Simulation summary

P-3m1 HfTe2(0001) on R3m GeTe(11-20) by r²SCAN+rVV10 (remark: this method failed a lab check: work of separation) -> W_sep 0.30 J m⁻²
MnPt(001)/ThRh3(100) by r²SCAN+rVV10 -> W_sep 5.37 J m⁻², shortest interatomic distance across the interface 2.61 Å, work function difference (MnPt minus ThRh3) -0.48 eV
stack of two ThSe3 monolayers by r²SCAN+rVV10 (remark: this method failed a lab check: work of separation) -> work of separation W_sep 0.278 J m⁻²
film of Bi(0001) on BaO-ended BaSnO3(001) by r²SCAN+rVV10 (remark: this method failed a lab check: a work of adhesion's change between two substrates) -> W_sep 0.40 J m⁻², metal–substrate work of adhesion W_a (not exceeding 2σ_metal) 0.40 J m⁻²